First-principles data

formula, space group, functional, result
triclinic C26H22MnN12, "P-1, No. 2", r2SCAN+rVV10, manganese electric field gradient (Vzz) 1.41 ×10²¹ V/m²; asymmetry parameter of the electric field gradient at Mn 0.91; abs(CQ) for Mn 11.2 MHz; max. NQR freq. (Mn) 3.02 MHz
cubic BaSr3O4, "Pm-3m, No. 221", r²SCAN, barium electric field gradient (Vzz) 0.00 ×10²¹ V/m²; strontium electric field gradient (Vzz) 0.077 ×10²¹ V/m²; asymmetry parameter of the electric field gradient at Sr 0.00; abs(CQ) for Sr 0.571 MHz; max. NQR freq. (Sr) 0.095 MHz
RbK3(TeO3)2, P-3, r²SCAN, rubidium electric field gradient (Vzz) -4.46 ×10²¹ V/m²; asymmetry parameter of the electric field gradient at Rb 0.00; abs(CQ) for Rb 14.4 MHz; max. NQR freq. (Rb) 7.20 MHz; tellurium electric field gradient (Vzz) -38.8 ×10²¹ V/m²; asymmetry parameter of the electric field gradient at Te 0.00
ErWO4Cl, C2/m, r²SCAN, tungsten electric field gradient (Vzz) 18.1 ×10²¹ V/m²; asymmetry parameter of the electric field gradient at W 0.22; chlorine electric field gradient (Vzz) 4.05 ×10²¹ V/m²; asymmetry parameter of the electric field gradient at Cl 0.44; abs(CQ) for Cl 8.01 MHz; max. NQR freq. (Cl) 4.13 MHz
rhombohedral RhTe6I3, "R-3c, No. 167", r2SCAN+rVV10, rhodium electric field gradient (Vzz) -0.12 ×10²¹ V/m²; asymmetry parameter of the electric field gradient at Rh 0.00; tellurium electric field gradient (Vzz) 50.3 ×10²¹ V/m²; asymmetry parameter of the electric field gradient at Te 0.61; iodine electric field gradient (Vzz) -36.7 ×10²¹ V/m²; asymmetry parameter of the electric field gradient at I 0.23
tetragonal Ba2RhZn3Ge4, "P-4m2, No. 115", r²SCAN, barium electric field gradient (Vzz) 1.02 ×10²¹ V/m²; asymmetry parameter of the electric field gradient at Ba 0.10; abs(CQ) for Ba 5.85 MHz; max. NQR freq. (Ba) 2.93 MHz; rhodium electric field gradient (Vzz) 3.97 ×10²¹ V/m²; asymmetry parameter of the electric field gradient at Rh 0.00
orthorhombic Cs2MgZnP2, "Ibam, No. 72", r2SCAN+rVV10, cesium electric field gradient (Vzz) 2.24 ×10²¹ V/m²; asymmetry parameter of the electric field gradient at Cs 0.70; abs(CQ) for Cs 0.186 MHz; max. NQR freq. (Cs) 0.038 MHz; magnesium electric field gradient (Vzz) 0.83 ×10²¹ V/m²; asymmetry parameter of the electric field gradient at Mg 0.47
rhombohedral Rh2IrIn4, "R-3m, No. 166", r²SCAN, rhodium electric field gradient (Vzz) -1.34 ×10²¹ V/m²; asymmetry parameter of the electric field gradient at Rh 0.00
hexagonal Ca5P3H, "P63/mcm, No. 193", r²SCAN, phosphorus electric field gradient (Vzz) 1.67 ×10²¹ V/m²; asymmetry parameter of the electric field gradient at P 0.94; hydrogen electric field gradient (Vzz) 0.06 ×10²¹ V/m²; asymmetry parameter of the electric field gradient at H 0.00; abs(CQ) for H 0.0041 MHz; max. NQR freq. (H) 0.0031 MHz
tetragonal CoAg2Zn5, "I4/mmm, No. 139", r²SCAN, cobalt electric field gradient (Vzz) 2.16 ×10²¹ V/m²; asymmetry parameter of the electric field gradient at Co 0.05; abs(CQ) for Co 22.0 MHz; max. NQR freq. (Co) 4.71 MHz; silver electric field gradient (Vzz) 1.82 ×10²¹ V/m²; asymmetry parameter of the electric field gradient at Ag 0.07
La2CoPtGe4, Amm2, r²SCAN, cobalt electric field gradient (Vzz) -1.59 ×10²¹ V/m²; abs(CQ) for Co 16.1 MHz; max. NQR freq. (Co) 3.44 MHz
hexagonal Nb4SnGeB2, "P-6m2, No. 187", r²SCAN, tin electric field gradient (Vzz) -26.9 ×10²¹ V/m²; asymmetry parameter of the electric field gradient at Sn 0.00; germanium electric field gradient (Vzz) -13.1 ×10²¹ V/m²; asymmetry parameter of the electric field gradient at Ge 0.00; abs(CQ) for Ge 62.1 MHz; max. NQR freq. (Ge) 10.4 MHz
orthorhombic Ag4InGa2, "Cmmm, No. 65", r²SCAN, indium electric field gradient (Vzz) 16.2 ×10²¹ V/m²; asymmetry parameter of the electric field gradient at In 0.06; abs(CQ) for In 302 MHz; max. NQR freq. (In) 50.3 MHz; gallium electric field gradient (Vzz) -7.51 ×10²¹ V/m²; asymmetry parameter of the electric field gradient at Ga 0.42
ScWB4, Immm, r²SCAN, boron electric field gradient (Vzz) -0.53 ×10²¹ V/m²; asymmetry parameter of the electric field gradient at B 0.92; abs(CQ) for B 0.520 MHz; max. NQR freq. (B) 0.295 MHz
tetragonal Y2ScAgN, "P4/mmm, No. 123", r²SCAN, yttrium electric field gradient (Vzz) -10.1 ×10²¹ V/m²; asymmetry parameter of the electric field gradient at Y 0.11; scandium electric field gradient (Vzz) -11.5 ×10²¹ V/m²; asymmetry parameter of the electric field gradient at Sc 0.00; abs(CQ) for Sc 61.3 MHz; max. NQR freq. (Sc) 13.1 MHz
tetragonal Sc4FeCo, "P4/mmm, No. 123", r²SCAN, iron electric field gradient (Vzz) 1.95 ×10²¹ V/m²; asymmetry parameter of the electric field gradient at Fe 0.00; cobalt electric field gradient (Vzz) 0.41 ×10²¹ V/m²; asymmetry parameter of the electric field gradient at Co 0.00; abs(CQ) for Co 4.19 MHz; max. NQR freq. (Co) 0.898 MHz